| crystal | space group | method | remark | net spin moment [Bohr magnetons per atom] |
|---|---|---|---|---|
| trigonal Li4O | P-3m1, No. 164 | r2SCAN | - | 0.00 |
| tetragonal Ga5MnTi | P4/mmm, No. 123 | r2SCAN | - | 0.00 |
| orthorhombic Ga2Sc5 | Ibam, No. 72 | r2SCAN | - | 0.35 |
| Th5Co9Si11 | I-4 | r2SCAN | - | 0.27 |
| orthorhombic CuMoCa2 | Immm, No. 71 | r2SCAN | the magnetic order is undecided | 0.01 |
| monoclinic NbRuGaO6 | P2_1/c, No. 14 | r2SCAN | - | 0.00 |
| orthorhombic AgIrSc3 | Cmcm, No. 63 | r2SCAN | - | 0.25 |
| tetragonal Ga2LiSbTe2 | I-4m2, No. 119 | r2SCAN+rVV10 | - | 0.00 |
| TiAlTa2O8 | P2 | HSE06 | - | 0.08 |
| PdNpBr6 | C2/m | r2SCAN+rVV10 | - | 0.00 |
| MnH2Se2 | C2/m | r2SCAN+rVV10 | - | 0.60 |
| triclinic C20H14Co | P-1, No. 2 | r2SCAN+rVV10 | - | 0.00 |
| rhombohedral AgNi2IrO6 | R3, No. 146 | r2SCAN | doubtful | 0.22 |
| tetragonal CaSr2Ge2 | P4/mbm, No. 127 | r2SCAN | - | 0.11 |
| tetragonal NbTi4O5 | P4/mmm, No. 123 | r2SCAN | - | 0.00 |
| cubic Si2OBr6 | Pa-3, No. 205 | HSE06 | - | 0.00 |